DFT results

KVF2Cl2 in P4/mmm, #123 by DFT (PBEsol) => conventional cell volume 118.5 Å³, number of atoms in the cell 6
Sr2ZnPAs in Cmc2_1, #36 by DFT (PBEsol) => unit cell volume (Z = 4) 506.9 Å³
F in R-3m, #166 by vdW-DF2 => volume of the unit cell (hexagonal axes) 82.99 Å³, number of atoms in the cell 6
AgZn5 in Cmmm by r2SCAN meta-GGA => unit cell volume 175.7 Å³, number of atoms in the cell 12
Sn3Sb2Se6 in P-31m, #162 by DFT (PBEsol) => unit cell volume 307.0 Å³, number of atoms in the cell 11
Ti2Ni9Pd in P4/mmm by r2SCAN meta-GGA => conventional cell volume 138.1 Å³, number of formula units Z 1
hydrophilite (CaCl2) by optB86b-vdW => unit cell volume 164.2 Å³, number of atoms in the cell 6, volume per atom 27.36 Å³
K3TaO8 (potassium tantalum oxide) in I-42m, #121 by vdW-DF-cx => unit cell volume 364.9 Å³, number of atoms in the cell 24